1. AlSbTeSe<sub>2</sub> in No. 62: r2SCAN+rVV10 heat of formation -0.53 eV atom⁻¹
2. WSiC<sub>2</sub> in No. 115: revPBE (remark: doubtful: it includes the strain energy of another functional's geometry) heat of formation 0.28 eV atom⁻¹
3. wurtzstannite copper zinc germanium sulfide: r2SCAN heat of formation -0.56 eV atom⁻¹
4. Cs<sub>2</sub>BeTiO<sub>4</sub> in No. 216: r2SCAN heat of formation -2.66 eV atom⁻¹
5. Na<sub>3</sub>Mg<sub>2</sub>CdBi<sub>3</sub> in No. 9: r2SCAN+rVV10 heat of formation -0.42 eV atom⁻¹
6. Sr-åkermanite (Sr<sub>2</sub>MgSi<sub>2</sub>O<sub>7</sub>): r2SCAN heat of formation -3.25 eV atom⁻¹; vs lab value: formation enthalpy = -921.74 kcal/mol (298 K)
7. CsAlCl<sub>4</sub> in No. 85: r2SCAN+rVV10 heat of formation -2.14 eV atom⁻¹
8. RbHfOF3 in P21/m: r2SCAN heat of formation -3.59 eV atom⁻¹